Calculated properties

We ran r2SCAN on Mg3CdTe4 [P-4m2] and found that its temperature coefficient of the band gap at 300 K is -0.77 meV/K, its zero-point renormalization of the band gap is -102 meV, its Eg(300 K) − Eg(static lattice) is -277 meV, its ΔEg (0 K → 300 K) is -175 meV and its average electronic dielectric constant is 5.50.
We ran r2SCAN on In6WO12 [R-3] and found that its thermal-expansion term (dE_g/dT)_TE at 300 K is -0.23 meV/K, its ΔEg from zero-point lattice expansion is -68 meV and its ΔEg(300 K) from thermal expansion (incl. zero-point) is -108 meV.